Simulation summary

Calculations on the (001) facet of Bi₂RuO₆ (space group C2/c, No. 15) with DFT-r2SCAN (remark: perhaps lowered by a distortion) yield a surface energy γ of 0.9 J m-2. With DFT-r2SCAN, we obtain for the (101) surface of LaPd2Si2 (space group I4/mmm) (ending in half a plane of La over Pd) a surface energy γ of 1.4 J m-2. With DFT-r2SCAN, we obtain for the (101) facet of ZrVSi (space group P4/nmm, No. 129) (outermost layer half a plane of Si, subsurface V) a surface energy γ of 2.6 J m-2. Calculations on the (010) facet of La₃SbS₆ (space group Cmc2₁, No. 36) (outermost layer Sb, subsurface 2 S, S and 3 La) with r2SCAN+rVV10 yield a surface energy γ of 0.8 J m-2.